DFT results

With hybrid DFT (HSE06), we obtain for orthorhombic Ca₂CuAuZn₄Sn₂ (space group No. 38) a unit-cell volume of 424.7 Å³ and a number of formula units Z of 2.
With DFT (r2SCAN), we obtain for tetragonal TmAu₂ (space group No. 139) a unit-cell volume of 124.5 Å³ and a number of atoms in the cell of 6.